First-principles data

## ReCaN₂ (P4/mmm, tetragonal)
r²SCAN results
magnitude of the Re quadrupole coupling constant: 2919 MHz
highest Re NQR frequency: 876 MHz
Vzz at the N nucleus: 5.33 ×10²¹ V/m²
ηQ(N): 0.05
magnitude of the N quadrupole coupling constant: 2.64 MHz
highest N NQR frequency: 2.01 MHz